Computed values

- AlB2-type Ga2Ba: r2SCAN unit cell volume 86.62 Å³, number of formula units Z 1, volume per atom 28.87 Å³
- Hf3Co8In in P3m1: r2SCAN conventional cell volume (12 atoms) 163.9 Å³
- Ni2YSi2 in #139: PBEsol volume of the conventional unit cell 145.5 Å³, number of atoms in the cell 10
- Hf4SiN2 in #63: r2SCAN cell volume V 410.8 Å³, number of formula units Z 4, volume per atom 14.67 Å³
- InCu2U2 in #127: LDA (remark: not the ground state) unit cell volume 186.9 Å³, number of formula units Z 2
- Ba2SrCl6 in P-62m: vdW-DF3-opt2 unit cell volume (Z = 1) 243.5 Å³
- orthorhombic Ag8GeS6: MS2 (remark: it relaxed far from the starting structure) cell volume V 1180 Å³, number of atoms in the cell 60, volume per atom 19.66 Å³
- Al4Ni2CoNb in #123: r2SCAN conventional cell volume 104.6 Å³, number of formula units Z 1
- Al3GaIn3P7 in #160: MACE-MPA-0 (machine-learned potential) unit cell volume (hexagonal axes) 973.0 Å³, number of atoms in the cell 42
- barium platinate in #63: LDA cell volume V (20 atoms) 264.1 Å³
- SmAg2Zn in C2/c: PET-OMat-S (machine-learned potential) volume of the unit cell 336.8 Å³, number of atoms in the cell 16, volume per atom 21.05 Å³
- Cr2VSi6 in #139: r2SCAN cell volume V 214.4 Å³, number of formula units Z 2
- Cd2K2Cl3I3 in #115: PBE conventional cell volume 386.8 Å³, number of atoms in the cell 10
- In4TeSe2S in Pm: PET-OMAD-S+D3(BJ) (machine-learned potential) unit cell volume 226.1 Å³, number of atoms in the cell 8
- SrBF5 in #38: PBEsol cell volume V (Z = 2) 172.3 Å³
- 2H-carborundum: WC conventional cell volume 42.09 Å³, number of formula units Z 2, volume per atom 10.52 Å³
- K2SiO3 in P21/c: HSE06 (remark: it relaxed far from the starting structure) unit-cell volume (72 atoms) 1241 Å³
- TiSi2 in Fm-3m: PET-MAD-S 1.6 (machine-learned potential) unit-cell volume (12 atoms) 206.8 Å³, volume per atom 17.23 Å³
- BiAlCdTe in #160: r2SCAN unit cell volume (hexagonal axes) 402.7 Å³, number of formula units Z 3
- Si3H3OBr7·H2O in #1: r2SCAN+D4 unit cell volume 420.9 Å³, number of formula units Z 1, volume per atom 24.76 Å³
- HfAu2 in I4/mmm: vdW-DF volume of the unit cell 116.3 Å³, number of atoms in the cell 6, volume per atom 19.38 Å³
- Al2PAs in #166: revTPSS unit cell volume (hexagonal axes) 408.7 Å³, number of formula units Z 6, volume per atom 17.03 Å³
- Ti2Hf3GeO12 in #88: r2SCAN volume of the conventional unit cell (72 atoms) 753.1 Å³
- VNbZrN3 in #8: r2SCAN conventional cell volume 127.6 Å³, number of formula units Z 2